DFT results

AgAl₅Te₈ (space group P4̄2m), n-type carriers
functional: r2SCAN + spin-orbit coupling
S (300 K, doping 1e+18 cm⁻³): -512 uV/K
S (300 K, doping 1e+19 cm⁻³): -317 uV/K
S (300 K, doping 1e+20 cm⁻³): -150 uV/K
S (300 K, doping 1e+21 cm⁻³): -48 uV/K